Calculations on BaMgB2O5 (space group C2) with r2SCAN yield an elastic stiffness constant C11 of 143 GPa, an elastic stiffness constant C12 of 28.9 GPa, an elastic stiffness constant C13 of 53.2 GPa, an elastic stiffness constant C22 of 174 GPa, an elastic stiffness constant C23 of 28.8 GPa and an elastic stiffness constant C33 of 57.3 GPa.
With r2SCAN, we obtain for K4Al3Si3O12Cl sodalite an elastic stiffness constant C11 of 117 GPa, an elastic stiffness constant C12 of 61.5 GPa and an elastic stiffness constant C44 of 41.5 GPa.
With r2SCAN, we obtain for AgMg(SO4)2 (space group P-1) an elastic stiffness constant C24 of -3.2 GPa, an elastic stiffness constant C25 of 5.9 GPa, an elastic stiffness constant C26 of -22.9 GPa, an elastic stiffness constant C34 of 13.7 GPa, an elastic stiffness constant C35 of 2.0 GPa and an elastic stiffness constant C36 of -9.5 GPa.
Calculations on CaAsSe3 (space group P1) with r2SCAN+rVV10 yield an elastic stiffness constant C24 of -8.0 GPa, an elastic stiffness constant C25 of -6.8 GPa, an elastic stiffness constant C26 of -4.4 GPa, an elastic stiffness constant C34 of 5.2 GPa, an elastic stiffness constant C35 of 1.4 GPa and an elastic stiffness constant C36 of 1.6 GPa.
Calculations on Ba2Ag2Al3 (space group C2/m) with r2SCAN yield an elastic stiffness constant C11 of 63.3 GPa, an elastic stiffness constant C12 of 16.7 GPa, an elastic stiffness constant C13 of 20.1 GPa, an elastic stiffness constant C22 of 84.4 GPa, an elastic stiffness constant C23 of 22.4 GPa and an elastic stiffness constant C33 of 73.2 GPa.
With r2SCAN, we obtain for Ca3MgAu2 (space group Immm) an elastic stiffness constant C11 of 54.1 GPa, an elastic stiffness constant C12 of 38.6 GPa, an elastic stiffness constant C13 of 35.4 GPa, an elastic stiffness constant C22 of 56.3 GPa, an elastic stiffness constant C23 of 29.9 GPa and an elastic stiffness constant C33 of 73.3 GPa.
With r2SCAN, we obtain for UGa3 (space group Pm-3m) an elastic stiffness constant C11 of 166 GPa, an elastic stiffness constant C12 of 55.8 GPa and an elastic stiffness constant C44 of 71.2 GPa.
With r2SCAN, we obtain for Hf2NbC2 (space group C2/c) an elastic stiffness constant C11 of 409 GPa, an elastic stiffness constant C12 of 96.5 GPa, an elastic stiffness constant C13 of 130 GPa, an elastic stiffness constant C22 of 322 GPa, an elastic stiffness constant C23 of 99.4 GPa and an elastic stiffness constant C33 of 400 GPa.
With r2SCAN, we obtain for YHfCo2Zn (space group Imm2) an elastic stiffness constant C44 of 24.7 GPa, an elastic stiffness constant C55 of 53.6 GPa and an elastic stiffness constant C66 of 55.7 GPa.
With r2SCAN, we obtain for Fe2Co (space group Cmmm) an elastic stiffness constant C11 of 371 GPa, an elastic stiffness constant C12 of 78.2 GPa, an elastic stiffness constant C13 of 146 GPa, an elastic stiffness constant C22 of 365 GPa, an elastic stiffness constant C23 of 146 GPa and an elastic stiffness constant C33 of 311 GPa.
Calculations on BiIn2GaS6 (space group P21/m) with r2SCAN+rVV10 yield an elastic stiffness constant C11 of 66.0 GPa, an elastic stiffness constant C12 of 20.9 GPa, an elastic stiffness constant C13 of 20.4 GPa, an elastic stiffness constant C22 of 106 GPa, an elastic stiffness constant C23 of 25.8 GPa and an elastic stiffness constant C33 of 81.5 GPa.
With r2SCAN, we obtain for Sr3Ir7Zn2 (space group R-3m) an elastic stiffness constant C11 of 238 GPa, an elastic stiffness constant C12 of 140 GPa, an elastic stiffness constant C13 of 110 GPa, an elastic stiffness constant C33 of 256 GPa and an elastic stiffness constant C44 of 55.4 GPa.
Calculations on NaFe3(SO4)2(OH)6 (space group C2) with r2SCAN+U yield an elastic stiffness constant C46 of 4.1 GPa.
Calculations on CaSn2O4 (space group Imma) with r2SCAN yield an elastic stiffness constant C44 of 1.4 GPa, an elastic stiffness constant C55 of 35.6 GPa and an elastic stiffness constant C66 of 24.6 GPa.
With r2SCAN, we obtain for Ag10Si4O13 (space group P-1) an elastic stiffness constant C24 of 2.1 GPa, an elastic stiffness constant C25 of 6.9 GPa, an elastic stiffness constant C26 of -3.8 GPa, an elastic stiffness constant C34 of 6.0 GPa, an elastic stiffness constant C35 of 5.8 GPa and an elastic stiffness constant C36 of 11.2 GPa.
Calculations on Ba2RhZn3 (space group Fmmm) with r2SCAN yield an elastic stiffness constant C11 of 57.9 GPa, an elastic stiffness constant C12 of 24.8 GPa, an elastic stiffness constant C13 of 38.6 GPa, an elastic stiffness constant C22 of 43.9 GPa, an elastic stiffness constant C23 of 28.5 GPa and an elastic stiffness constant C33 of 56.6 GPa.